Calculated properties

Compound  Symmetry  Method  Result
trigonal InGa2N3  P3m1  PET-OMat-S (machine-learned potential)  cell volume (Z = 2) 158.0 Å³
Li2ZrP2  P-3m1  r²SCAN  volume of the conventional unit cell (Z = 1) 85.40 Å³; volume per atom 17.08 Å³
trigonal Ca2MgO3  P-3m1  r²SCAN  cell volume (6 atoms) 73.50 Å³
hexagonal TiNbGaC  P6_3mc  SG4  conventional cell volume (Z = 2) 109.4 Å³
NiPt  Fd-3m  r²SCAN  conventional cell volume (Z = 16) 425.6 Å³
rhombohedral Mg2CdZnSe4  R3m  HSE06  unit cell volume (hexagonal axes) 628.8 Å³; number of formula units Z 3; volume per atom 26.20 Å³
alpha-quartz SiO2  P3121  non-SCC DFTB (tight binding)  cell volume V 110.6 Å³; number of formula units Z 3
InSnSe3  P-31m  PBEsol+D3(BJ)  unit cell volume 257.1 Å³; number of formula units Z 2
tetragonal CeOSe  P4/nmm  r²SCAN  unit cell volume 108.9 Å³; number of formula units Z 2; volume per atom 18.15 Å³
monoclinic Mg4SnS3Te2  Cm  PBEsol  unit-cell volume (20 atoms) 436.9 Å³
tetragonal Fe5B2Sb  I4/mcm  r²SCAN  cell volume V 371.5 Å³; number of atoms in the cell 32
Ta3TiC4  Pm-3m  PBEsol  volume of the conventional unit cell 85.88 Å³; number of atoms in the cell 8; volume per atom 10.73 Å³